MACE-MPA-0 (machine-learned potential) predicts that monoclinic Nb2Sc5O12 [No. 12] has a frequency of the lowest Γ-point optical mode (negative values denote imaginary frequencies) of 101.2 cm⁻¹.
optB88-vdW gives Ge7STe6 [R-3m] (remark: doubtful: the gap is so narrow that the bands may be inverted) a directionally averaged hole effective mass (harmonic mean) of 0.020 m0.
HSE06 with spin–orbit coupling gives the interface of ZnxMg1−xS (x = 0.0625) with Zn0.875Cd0.125S0.3125Se0.6875 on a (001) ZnSe substrate a CBO (Zn0.875Cd0.125S0.3125Se0.6875 relative to Zn0.0625Mg0.9375S) of -0.626 eV, a VBO (Zn0.0625Mg0.9375S relative to Zn0.875Cd0.125S0.3125Se0.6875) of -1.430 eV, a calculated band gap Eg of Zn0.0625Mg0.9375S of 4.385 eV and a calculated band gap Eg of Zn0.875Cd0.125S0.3125Se0.6875 of 2.329 eV.
r2SCAN with HSE06 band edges predicts that a missing Zr atom in rhombohedral ordered PbZr0.5Ti0.5O3 [No. 160] has a transition level ε(2+/+) measured from the VBM of 0.16 eV, a transition level ε(2+/+) measured down from the CBM of 3.72 eV, a transition level ε(+/0) measured from the VBM of 0.80 eV, a transition level ε(+/0) measured down from the CBM of 3.09 eV, a transition level ε(0/4−) measured from the VBM of 0.84 eV and a transition level ε(0/4−) measured down from the CBM of 3.04 eV.
HSE06 gives tetragonal SnAlY6 [No. 123] (fixed Sc6AlSn cell) an electronic density of states near the Fermi level (within about 0.2 eV) of 0.851 states/eV per atom.
r2SCAN gives hexagonal GaFeLa3S7 [No. 173] a Ga-site Vzz of -0.97 ×10²¹ V/m², an EFG asymmetry (Ga) of 0.24, an abs(CQ) for Ga of 4.00 MHz and a position of the highest-frequency peak in the gallium NQR spectrum of 2.02 MHz.
r2SCAN with spin–orbit coupling gives electrons in La3Ge3Cl2 [C2/m] (remark: The undoped crystal's own electrons and holes change the coefficient by 10 μV/K or more up to 10²¹ per cm³ at 300 K, up to 10²¹ at 600 K and up to 10²¹ at 900 K, and the second set's often at heavier doping and lower temperature too. Those values hang on the overlap, and on giving electrons and holes the same relaxation time. r2SCAN can close a real gap. HSE06 gives these bands no gap) a thermopower S with 1e+18 carriers/cm³ at 600 K of -20 μV/K, a thermopower S with 1e+19 carriers/cm³ at 600 K of -20 μV/K, a thermopower S with 1e+20 carriers/cm³ at 600 K of -20 μV/K and a thermopower S with 1e+21 carriers/cm³ at 600 K of -16 μV/K.
r2SCAN with HSE06 band edges predicts that Ru2Si on an AlGaN2(10-10) substrate (remark: this method failed its lab check) has an n-SBH of 1.76 eV and a p-SBH of 2.42 eV.
r2SCAN+rVV10 with HSE06 band edges gives the Pd4S(100)/cubic GaN(110) contact (remark: this method failed a lab check: a barrier's change between two metals on one substrate) an n-SBH of 1.31 eV and a p-SBH of 1.69 eV.
r2SCAN+rVV10 predicts that SrIn2O4(100) grown on ScAl3N4(010) [wurtzite (11-20)] has a work of interfacial separation of 2.21 J m-2, a minimum interfacial distance of 1.79 Å and a dipole potential step across the interface of 0.319 eV.
r2SCAN gives triclinic Al6Ca10Si13N30 [No. 1] a hull distance of 63 meV per atom, a cohesive energy Ec of 5.60 eV/atom and a crystal density of 3.25 g/cm3.
HSE06+MBD-FI (on r2SCAN+rVV10's structures) gives trigonal PdTeSe [No. 156] (scheme: MBD-FI, parts: layers) an exfoliation energy E_exf from HSE06 with the MBD-FI dispersion correction of 44.8 meV Å⁻².
r2SCAN predicts that rhombohedral CuRh4 [No. 166] has an average volume per atom of 13 Å³/atom.
Meep, on r2SCAN with the gap of VASP's G0W0@r2SCAN predicts that orthorhombic WCrNi2O8 [No. 38] (gap: G0W0, wavelength: 193, period: 100, width: 30, height: 150) has an extinction ratio of the wire-grid polariser at a wavelength of 193 nm of 29.0 dB and a TM transmittance of the wire-grid polarizer at 193 nm of 31 %.
r2SCAN gives tetragonal Cu2YLa3O8 [No. 99] a shear elastic modulus of 61.0 GPa, a Young's modulus of 160 GPa, a Poisson's coefficient ν of 0.31, a crystal density of 6.53 g/cm3, a bulk modulus (K) of 142 GPa and a universal anisotropy index (5G_V/GR + KV/KR − 6) of 1.4.
PBEsol+DMFT gives orthorhombic PtMo [No. 51] (-1% strain applied along the [100] axis) a largest lasting magnetic moment of any d shell in the paramagnetic regime of 0.084 μB, a largest instantaneous d-electron local moment of 1.753 μB and an effective mass enhancement of 1.081.
r2SCAN predicts that hexagonal BiMg15 [No. 187] has a DOS at the Fermi level of 0.37 per eV per atom.
r2SCAN predicts that cubic YCa3As3 [No. 198] has a shear elastic modulus of 34.6 GPa, a Young's modulus of 85.8 GPa, a Poisson's coefficient ν of 0.24, a crystal density of 4.13 g/cm3, a bulk modulus (K) of 54.6 GPa and a universal anisotropy index (5G_V/GR + KV/KR − 6) of 0.28.
r2SCAN gives a tetragonal Hg2Au(110) slab [No. 140] a surface formation energy of 0.4 J m-2.
r2SCAN gives monoclinic AcRbSiO4 [No. 11] a hull distance of 29 meV per atom, a cohesive energy Ec of 5.99 eV/atom, a crystal density of 5.20 g/cm3 and a formation enthalpy with spin-orbit coupling of -3.091 eV/atom.
r2SCAN gives Li2Ca2Ta3O10 [I4/mmm] an elastic stiffness constant C11 of 349 GPa, an elastic stiffness constant C12 of 97.6 GPa, an elastic stiffness constant C13 of 68.8 GPa, an elastic stiffness constant C33 of 133 GPa, an elastic stiffness constant C44 of 65.7 GPa and an elastic stiffness constant C66 of 69.0 GPa.
r2SCAN+rVV10 with HSE06 band edges predicts that interstitial H in Ba2SeS [R-3m] (in the growth that favours it most) has an E_form (EF at midgap) of 1.39 eV.
r2SCAN predicts that CuInCr4S8 [R3m] has an average volume per atom of 18 Å³/atom.
r2SCAN predicts that migration of the Sn_Ga–V_Ga pair in GaP (doubly negative) has a 3D migration barrier of 2.29 eV and a highest TS energy among impurity hops of 1.80 eV.
r2SCAN+rVV10 gives monoclinic Ga2S3 [No. 8] an elastic stiffness constant C11 of 29.2 GPa, an elastic stiffness constant C12 of 18.5 GPa, an elastic stiffness constant C13 of 18.3 GPa, an elastic stiffness constant C22 of 107 GPa, an elastic stiffness constant C23 of 10.8 GPa and an elastic stiffness constant C33 of 60.2 GPa.
HSE06+D3 gives tetragonal BaSiAs2 [No. 122] a net spin moment of 0.0 μ_B/atom.
r2SCAN+U predicts that orthorhombic VNbO4 [No. 35] has an electron effective mass along [010] of 0.58 m0, an electron effective mass along the c axis of 0.89 m0 and an electron effective mass along a of 6.2 m0.
r2SCAN with HSE06 band edges predicts that antisite P on the In sublattice in cubic ordered In0.75Al0.25P [No. 215] (under the most favorable growth conditions for the defect) has an E_form (EF at midgap) of 1.78 eV.
r2SCAN+rVV10 gives AsCl3 [P212121] a minimum arsenic–chlorine bond distance d_min of 2.19 Å.
r2SCAN+rVV10 predicts that tetragonal MgAg2SiTe4 [No. 121] has a crystal density of 5.25 g/cm3, a decomposition energy ΔEd (compound minus competing phases) of 30 meV per atom and a cohesive energy Ec of 3.17 eV/atom.
r2SCAN predicts that tetragonal InZrHf [No. 107] has a DOS at the Fermi level of 0.44 per eV per atom.
r2SCAN predicts that rhombohedral Y7B [No. 166] has a net spin moment of 0.1 μ_B/atom.